First-principles data

Formula & Space group & Case & Theory & Remark & Result \\
\hline
C$_{11}$H$_{14}$N$_{2}$O$_{4}$ & P2$_{1}$ & - & r2SCAN+rVV10 shifted to the HSE06 gap & - & photon energy at which the direct absorption coefficient reaches 1 μm⁻¹ 2.89 eV; calculated absorption onset energy minus bandgap 0.00 eV; photon energy at which the direct absorption coefficient reaches 10 μm⁻¹ 2.91 eV; absorption coefficient at 589 nm from direct transitions 0.00 per μm; ideal PCE at 0.5 μm absorber thickness (direct transitions only) 4.4 % \\
Ir$_{3}$Ni & I4/mmm & - & r2SCAN & - & real part of the dielectric constant at a wavelength of 633 nm -24; imaginary permittivity ε″ at 633 nm 44 \\
CrIr$_{9}$W$_{2}$ & P4/mmm & - & r2SCAN & - & average QTAIM charge of W 1.37 e; average QTAIM charge of Cr 1.13 e; average QTAIM charge of Ir -0.43 e \\
CoFeNiO$_{4}$ & Imma & - & r2SCAN+U & - & bulk modulus K 200 GPa \\
Cd$_{3}$Te$_{4}$Zn & I$\bar{4}$2m & - & B3LYP & - & calculated band gap 1.57 eV \\
Pt(NH3)2Cl2 & P4/mnc & - & r2SCAN+rVV10 & - & per-atom electron population of the occupied Pt(5d) states 8.6; occupied Pt 5d band center relative to the valence band maximum -3.19 eV; per-atom electron population of the occupied N(2p) states 4.2; occupied N 2p band center relative to the valence band maximum -8.64 eV; per-atom electron population of the occupied H(1s) states 0.4; occupied H 1s band center relative to the valence band maximum -9.49 eV \\
Li2SeO4 & R-3 & at 600 K & r2SCAN & - & 3rd-order/2nd-order force ratio in percent for thermal displacements with classical statistics 25; four-phonon percentage of the total scattering rate of heat-carrying phonons 28; coherences' conductivity κ$_{C}$ as a percentage of total lattice thermal conductivity 35 \\
Bi1.933B0.067Te3 & R-3m & random alloy & r2SCAN+rVV10 & The cell didn't keep the structure that is given, since its atoms moved up to 1.2 Å from their sites, so its values are those of a distorted form & volume per atom 34.9 Å³/atom \\
CoFe$_{3}$Ni$_{6}$ (010) & P2$_{1}$/m & 8.0 Å thick & HSE06 & - & calculated band gap 0.00 eV \\
Al$_{4}$LaPt$_{5}$Rh$_{2}$ & I4/mmm & - & r2SCAN & - & ρ 12.74 g/cm³; cohesive energy E$_{c}$ 5.88 eV atom⁻¹; N(E$_{F}$) 0.17 per eV per atom \\
Au$_{2}$Cl$_{9}$CuK$_{3}$ & P$\bar{3}$m1 & - & r2SCAN+rVV10 & - & density of states at the Fermi energy including spin-orbit interaction 0.17 per eV per atom \\
amorphous Al$_{28.57}$Mg$_{14.29}$O$_{57.14}$ & - & substitutional nitrogen impurity at the oxygen site, site-averaged, E$_{F}$ at the VBM, chemical potentials referenced to molecular N$_{2}$ and O$_{2}$ & HSE06 & this method failed its lab check; a learned potential made the glass & formation energy for q = +1 3.99 eV; formation energy for q = 0 5.59 eV; formation energy for q = -1 7.52 eV \\